DFT results

BaSnAs$_2$ [I4/mcm, no. 140], 119Sn nuclear gamma resonance (NGR) spectrum; r2SCAN+rVV10; tin isomer shift referenced to SnO$_2$ or CaSnO$_3$: 1.81 mm/s; ΔE$_Q$(Sn): 0.12 mm/s; electric field gradient asymmetry η at the tin nucleus: 0.00
L12 ZrRh$_3$ [Pm$\bar{3}$m, no. 221]; r2SCAN; real permittivity ε′ at 633 nm: -10; ε$_2$ at 633 nm: 21
PdAsSe4 [P2/m]; r2SCAN+rVV10; elastic stiffness C46: -3.3 GPa
Ba$_3$LaYS$_6$ [R$\bar{3}$c, no. 167]; r2SCAN+rVV10; square root of the c-axis mean-square displacement (MSD) of Ba at 298 K: 0.102 Å; rms displacement of Ba perpendicular to c at 298 K: 0.098 Å; square root of the c-axis mean-square displacement (MSD) of La at 298 K: 0.074 Å; rms displacement of La perpendicular to c at 298 K: 0.096 Å; square root of the c-axis mean-square displacement (MSD) of Y at 298 K: 0.075 Å; rms displacement of Y perpendicular to c at 298 K: 0.088 Å
Sr$_2$LaRh [P4/nmm, no. 129]; r2SCAN; cohesion energy: 3.59 eV per atom; theoretical density: 4.35 g cm⁻³
delafossite PtCoO$_2$(0001) on a monoclinic ScTaO$_4$(110) substrate; r2SCAN+rVV10 with HSE06 band edges (remark: this method failed a lab check: a barrier's change between two metals on one substrate); n-type Schottky barrier: 2.08 eV; p-type Schottky barrier: 3.71 eV
FePd$_3$ [Pmmn, no. 59]; r2SCAN; Fe 3d electron count per atom (filled states): 6.3; occupied Fe 3d band centre relative to E$_F$: -3.88 eV; Pd 4d electron count per atom (filled states): 9.4; occupied Pd 4d band centre relative to E$_F$: -2.91 eV
La$_2$Ru [C2/m, no. 12]; r2SCAN+rVV10; spectral reflectance R(λ) at 450 nm: 57 %; spectral reflectance R(λ) at 550 nm: 57 %; spectral reflectance R(λ) at 633 nm: 56 %; spectral reflectance R(λ) at 650 nm: 55 %
ZnSe [R3m, no. 160]; r2SCAN (remark: signs depend on the cell's orientation); r$_{33}$^el: -2.48 pm/V; r$_{13}$^el: 1.10 pm/V; r$_{51}$^el: 1.09 pm/V; r$_{22}$^el: -0.62 pm/V
Gd0.875Y0.125VO4 [I41/amd], random alloy; r2SCAN; V/N: 13.7 Å³/atom
Si(NH$_3$)$_2$F$_4$·2NH$_3$ [Cmce, no. 64]; r2SCAN+rVV10; elastic stiffness C11: 42.0 GPa; elastic stiffness C12: 25.3 GPa; elastic stiffness C13: 12.6 GPa; elastic stiffness C22: 33.0 GPa; elastic stiffness C23: 14.3 GPa; elastic stiffness C33: 23.8 GPa
MgAl2Te4 [P-42m]; r2SCAN+rVV10; distance to the convex hull: 17 meV/atom; cohesion energy: 3.43 eV per atom; theoretical density: 4.36 g cm⁻³; heat of formation with spin-orbit effects included: -0.661 eV per atom
Sr$_3$Al$_2$N$_4$ [C2/c, no. 15]; r2SCAN; highest polar longitudinal optical phonon frequency: 741 cm^-1
Y$_2$Ni$_3$AgSi$_4$ [P$\bar{4}$m2, no. 115]; r2SCAN; spectral reflectance R(λ) at 450 nm: 45 %; spectral reflectance R(λ) at 550 nm: 44 %; spectral reflectance R(λ) at 633 nm: 48 %; spectral reflectance R(λ) at 650 nm: 49 %
Ba$_2$MnAlN$_3$ [P$\bar{1}$, no. 2]; r2SCAN; maximum magnetic moment on an individual atom: 3.56 Bohr magnetons; J$_s$: 0.46 T
K$_6$OI$_2$Cl$_2$ [C2/m, no. 12]; r2SCAN+rVV10; distance to the convex hull: 63 meV/atom; cohesion energy: 3.01 eV per atom; theoretical density: 2.42 g cm⁻³; heat of formation with spin-orbit effects included: -1.735 eV per atom
Pt2SnS6 [C2/m]; r2SCAN+rVV10; formation energy per atom: -0.49 eV per atom
Ge2C [I-4m2]; PBEsol; formation energy per atom: 0.53 eV per atom
Cu3Ge [Imm2]; r2SCAN; average Cu Bader charge: 0.02 e; average Ge Bader charge: -0.06 e
Mg$_3$Ru$_2$Ga$_3$ [P$\bar{6}$2m, no. 189]; r2SCAN; real permittivity ε′ at 633 nm: -2.0; ε$_2$ at 633 nm: 16
orthorhombic CaAuC₂ [Amm2]; HSE06; DOS within ~0.2 eV of E$_F$: 0.183 states/eV per atom; average band velocity magnitude at E$_F$: 6.549 10⁵ m/s
o-Mo$_9$Se$_{11}$, Mo 3d core-level photoemission, reference: molybdenum, in space group 229; r2SCAN; BE relative to E$_F$: 227.17 eV; ΔBE: -0.73 eV; ΔBE (initial-state contribution): -0.59 eV; core-hole screening contribution to the binding energy shift: -0.14 eV
Ba$_2$N [R$\bar{3}$m, no. 166]; r2SCAN with the coupling to phonons; γ (r2SCAN): 7.28 mJ/(mol K²)
Ti$_7$SiN$_8$ [Fm$\bar{3}$m, no. 225]; r2SCAN; resistivity temperature coefficient α at room temperature: 0.42 % per K; specific electrical resistance at 77 K: 3.0 uOhm cm; 8 nm wire resistivity at room temperature along the best of three axes: 41 uOhm cm; electronic mean free path λ at room temperature weighted by contribution to the current: 2.6 nm; Drude scattering time τ at room temperature: 4.9 fs; electronic heat conductivity λ$_e$ at room temperature by the Wiedemann–Franz–Lorenz law: 21 W/m·K